* Pb$_{3}$C$_{2}$Ge (P3m1, No. 156): PET-OMat-S (machine-learned potential) unit cell volume (6 atoms) 140.9 Å³
* AuCu (Pm-3m, No. 221): r2SCAN meta-GGA unit cell volume 29.04 Å³, number of formula units Z 1
* BeCd$_{3}$HgS$_{5}$ (P1, No. 1): HSE06 hybrid DFT unit cell volume 228.0 Å³, number of formula units Z 1
* La$_{7}$YO$_{12}$ (Pm, No. 6): HSE06 hybrid DFT unit cell volume (Z = 1) 308.5 Å³, volume per atom 15.42 Å³